With HSE06 + spin-orbit coupling, we obtain for monoclinic AsBeGeP (space group #9) a undoped Seebeck coefficient (best conducting, 900 K) of 138 μV/K, a undoped Seebeck coefficient (second, 900 K) of -56 μV/K and a undoped Seebeck coefficient (third, 900 K) of 84 μV/K.
Calculations on monoclinic BiCdISe2 (space group #12) with HSE06 + spin-orbit coupling yield a undoped Seebeck coefficient (best conducting, 900 K) of -603 μV/K, a undoped Seebeck coefficient (second, 900 K) of 489 μV/K and a undoped Seebeck coefficient (third, 900 K) of 197 μV/K.
Calculations on monoclinic Ba5SrTe6 (space group #12) with r2SCAN + spin-orbit coupling yield a undoped Seebeck coefficient (best conducting, 900 K) of -317 μV/K, a undoped Seebeck coefficient (second, 900 K) of -297 μV/K and a undoped Seebeck coefficient (third, 900 K) of -280 μV/K.
With r2SCAN + spin-orbit coupling, we obtain for delafossite copper indium oxide (remark: The undoped crystal's own electrons and holes change the coefficient by 10 μV/K or more up to 10¹⁹ per cm³ at 600 K and up to 10²⁰ at 900 K, and the second set's often at heavier doping and lower temperature too. Those values, of which some even have their sign reversed, hang on the gap, and on giving electrons and holes the same relaxation time. r2SCAN usually makes a gap too narrow. HSE06 gives these bands a gap of 1.68 eV) a undoped Seebeck coefficient (600 K) of -324 μV/K and a undoped Seebeck coefficient (900 K) of -212 μV/K.
With r2SCAN + spin-orbit coupling, we obtain for monoclinic AsRuTe (space group #14) (remark: The undoped crystal's own electrons and holes change the coefficient by 10 μV/K or more up to 10¹⁹ per cm³ at 900 K, and the second set's often at heavier doping and lower temperature too. Those values hang on the gap, and on giving electrons and holes the same relaxation time. r2SCAN usually makes a gap too narrow. HSE06 gives these bands a gap of 1.60 eV) a undoped Seebeck coefficient (best conducting, 600 K) of -325 μV/K, a undoped Seebeck coefficient (best conducting, 900 K) of -272 μV/K, a undoped Seebeck coefficient (second, 600 K) of -296 μV/K, a undoped Seebeck coefficient (second, 900 K) of -247 μV/K, a undoped Seebeck coefficient (third, 600 K) of -153 μV/K and a undoped Seebeck coefficient (third, 900 K) of -207 μV/K.
With HSE06 + spin-orbit coupling, we obtain for SrAgAs (space group P63/mmc) a undoped Seebeck coefficient (300 K) of -274 μV/K, a undoped Seebeck coefficient (600 K) of -159 μV/K and a undoped Seebeck coefficient (900 K) of -88 μV/K.
Calculations on tetragonal BaGe2P2 (space group #105) with HSE06 + spin-orbit coupling yield a undoped Seebeck coefficient (a, 900 K) of -171 μV/K, a undoped Seebeck coefficient (c, 600 K) of 288 μV/K and a undoped Seebeck coefficient (c, 900 K) of 182 μV/K.
Calculations on orthorhombic AgAsS (space group #62) with r2SCAN + spin-orbit coupling (remark: The undoped crystal's own electrons and holes change the coefficient by 10 μV/K or more up to 10¹⁸ per cm³ at 300 K, up to 10¹⁹ at 600 K and up to 10²⁰ at 900 K, and the second set's often at heavier doping and lower temperature too. Those values, of which some even have their sign reversed, hang on the gap, and on giving electrons and holes the same relaxation time. r2SCAN usually makes a gap too narrow. HSE06 gives these bands a gap of 0.60 eV) yield a undoped Seebeck coefficient (300 K) of -27 μV/K, a undoped Seebeck coefficient (600 K) of -62 μV/K and a undoped Seebeck coefficient (900 K) of -72 μV/K.
With HSE06 + spin-orbit coupling, we obtain for HgP2 (space group Pna21) a undoped Seebeck coefficient (a, 900 K) of 157 μV/K, a undoped Seebeck coefficient (b, 900 K) of -124 μV/K and a undoped Seebeck coefficient (c, 900 K) of 39 μV/K.
With r2SCAN + spin-orbit coupling, we obtain for trigonal CBTS (BaCu2SnS4) (space group #152) (remark: The undoped crystal's own electrons and holes change the coefficient by 10 μV/K or more up to 10¹⁹ per cm³ at 900 K, and the second set's often at heavier doping and lower temperature too. Those values, of which some even have their sign reversed, hang on the gap, and on giving electrons and holes the same relaxation time. r2SCAN usually makes a gap too narrow. HSE06 gives these bands a gap of 1.60 eV) a undoped Seebeck coefficient (600 K) of -506 μV/K and a undoped Seebeck coefficient (900 K) of -358 μV/K.
With HSE06 + spin-orbit coupling, we obtain for hexagonal BaTl2 (space group #194) a undoped Seebeck coefficient (a, 300 K) of 2 μV/K, a undoped Seebeck coefficient (a, 600 K) of -13 μV/K, a undoped Seebeck coefficient (a, 900 K) of -24 μV/K, a undoped Seebeck coefficient (c, 600 K) of -77 μV/K and a undoped Seebeck coefficient (c, 900 K) of -73 μV/K.
With r2SCAN + spin-orbit coupling, we obtain for monoclinic C8H16Au2N8Zn (space group #12) a undoped Seebeck coefficient (second, 900 K) of -1049 μV/K and a undoped Seebeck coefficient (third, 900 K) of -424 μV/K.